Calculations on Hg6Si2O7 (space group C2/m) (at 300 K) with r²SCAN yield a third- to second-order force ratio F3/F2 in percent at classical thermal displacements of 16, a percentage contribution of four-phonon processes to the scattering of heat-carrying phonons of 29 and a percentage of lattice thermal conductivity from wave-like tunnelling of 17.

Calculations on Y(SeO4)F (space group C2/m) with r²SCAN yield a modulus of elasticity in shear of 30.5 GPa, a Young's modulus of 80.6 GPa, a Poisson's coefficient ν of 0.32, a ρ of 4.04 g/cm³, a K of 73.8 GPa and an A^U of 2.6.